Simulation summary

We ran DFT-HSE06 on C6H6N10O10 (P21/c) and found that its calculated energy band gap is 2.88 eV.

When CrMn4Co10Ge5 (R-3m) is calculated with DFT-r2SCAN, the average QTAIM atomic volume of Cr is 9.6 Å³, the average QTAIM atomic volume of Mn is 10.0 Å³, the average QTAIM atomic volume of Co is 11.4 Å³ and the average QTAIM atomic volume of Ge is 13.2 Å³.

We ran r2SCAN+rVV10 on HfSbSe4 (C2/m) and found that its g(E_F) is 0.33 per eV per atom.

When Bi2MgTe4 (R-3m) is calculated with r2SCAN+rVV10, the energy spacing of the two uppermost valence bands is 0.52 eV.

When H in an interstitial position in KTP-type rubidium titanyl phosphate is calculated with DD-RSH-CAM, the (0/+1) defect level above the top of the valence band is 4.72 eV.

When Mg3Y2La (P4/mmm) is calculated with DFT-HSE06, the c33 is 50.13 GPa, the c44 is 35.39 GPa and the Hill-averaged Poisson ratio is 0.286.

We ran r2SCAN+rVV10 on CsMgCd3As3 (Pmm2) and found that its calculated energy band gap is 0.90 eV.

When Bi2AlCrO6 (R3) is calculated with r2SCAN+U, the calculated nonpolar reference bandgap is 2.67 eV.

We ran DFT-r2SCAN on TiPdAl (P63/mmc) and found that its d ln μ/d ln V of the magnetic moment μ is 3.78 and its bulk modulus (K) is 139 GPa.

When MgScZnNi (F-43m) is calculated with r2SCAN+rVV10, the average volume per atom is 15.9 Å^3/atom.

When Ta5Ru6Cu (Immm) is calculated with DFT-r2SCAN, the real part of the relative permittivity at 633 nm is 13 and the optical dielectric constant (imaginary part, 633 nm) is 23.

We ran LDA+SOC on Au2Ag2Al (I4/mmm) (remark: doubtful: it includes the strain energy of another functional's geometry) and found that its formation energy is -0.19 eV/atom.

We ran DFT-r2SCAN on Fe5Ge (P-3m1) and found that its mass density is 8.14 g/cm³, its ΔE vs. competing phases is 7 meV/atom, its cohesive energy is 4.59 eV/atom and its D(E_F) is 0.59 per eV per atom.

When ScRh2Al (P4/mmm) is calculated with DFT-r2SCAN, the real part of the relative permittivity at 633 nm is 1.3 and the optical dielectric constant (imaginary part, 633 nm) is 18.

We ran DFT-r2SCAN on ordered Mg0.2Zn0.8O (P3m1) and found that its Raman shift Δν̃ of the most intense peak is 92 cm^-1, its percentage share of the strongest Raman line in the spectrum's area is 24, its absolute Raman efficiency of the dominant peak is 19 ×10⁻⁹ per cm per sr, its total Raman efficiency S_tot is 80 ×10⁻⁹ per cm per sr and its mean ε_∞ is 3.95.

When V2Fe3 (I4/mmm) is calculated with DFT-r2SCAN, the net magnetic moment μ is 0.79 μB per atom.

We ran DFT-r2SCAN on DyGa (Cmcm) and found that its EFG V_zz (Ga) is 3.38 ×10²¹ V/m², its EFG asymmetry parameter η at the Ga site is 0.94, its magnitude of C_Q(Ga) is 14.0 MHz and its highest NQR transition frequency for Ga is 7.95 MHz.

When the (110) surface of MgTaIrZn (F-43m) (8.9 Å film) is calculated with DFT (LDA) (remark: doubtful: it includes the strain energy of another functional's geometry), the surface energy is 2.00 J/m².

When ScHfZr2N (P4/mmm) is calculated with DFT-r2SCAN, the calculated energy band gap is 0.00 eV.

When Tb(OH)2Cl (P21/m) is calculated with r2SCAN+rVV10, the formation energy is -2.38 eV/atom.

We ran DFT-r2SCAN on TiMoGaC (P63mc) and found that its CIE 1976 lightness is 75, its CIE a* is 1, its CIELAB b* is -4 and its colour coordinate C* (CIELAB) is 5.

We ran r2SCAN+U+rVV10 on Cs3Mn2Cl7 (I4/mmm) and found that its ab-plane hole mass is 7.8 m₀ and its effective mass of holes in the c direction is 5.6 m₀.

When Ag2CuMnF8 (I-4m2) is calculated with r2SCAN+U (remark: has imaginary modes; without LO-TO splitting), the maximum zone-center phonon frequency (no LO-TO splitting) is 589 cm^-1.

We ran DFT-r2SCAN on Mn17Fe12 (I-43m) and found that its EFG V_zz (Fe) is -2.57 ×10²¹ V/m² and its EFG asymmetry parameter η at the Fe site is 0.56.

We ran DFT-r2SCAN on Ta6W5Ir (Immm) and found that its average volume per atom is 16.6 Å^3/atom.

When a (2 0 1)-oriented surface of NiGeO3 (Pmma) (terminated by O over O and O, from the bulk band edges) is calculated with DFT-HSE06, the valence band maximum below the vacuum level is 7.67 eV.

We ran DFT-HSE06 on P replacing Sn in cubic antiperovskite Ca3SnO (sublattice concentration 1/8) (remark: doubtful) and found that its total spin moment m_s of the cell is 1.002 μ_B.

We ran DFT-r2SCAN on Gd2Sc2Ge2O (I4/mmm) and found that its real part of the relative permittivity at 633 nm is 6.5 and its optical dielectric constant (imaginary part, 633 nm) is 16.

We ran DFT-r2SCAN on RhAu2In2Bi2 (C2/m) and found that its width of the energy range where the principal components of Re ε differ in sign is 0.00 eV and its average interband dielectric loss factor ε″ over the 800–2500 nm band is 49.

We ran DFT-r2SCAN on BaMnSi2S6 (C2/c) and found that its RMS atomic displacement (Ba, a axis, 298 K) is 0.171 angstrom, its square root of the b-axis mean-square displacement of Ba at 298 K is 0.101 angstrom, its √⟨u_c²⟩ of Ba at 298 K is 0.118 angstrom, its RMS atomic displacement (Mn, a axis, 298 K) is 0.142 angstrom, its square root of the b-axis mean-square displacement of Mn at 298 K is 0.130 angstrom and its √⟨u_c²⟩ of Mn at 298 K is 0.108 angstrom.

We ran DFT-r2SCAN on γ-sodium tetrafluoroberyllate (Pnma) (T = 300 K) and found that its κ_L along a is 1.9 W/(m·K), its lattice thermal conductivity along the b axis is 2.8 W/(m·K) and its lattice thermal conductivity along the c axis is 3.1 W/(m·K).

When FeNi2Ge3 (Pnma) is calculated with DFT-r2SCAN, the formation energy is -0.14 eV/atom.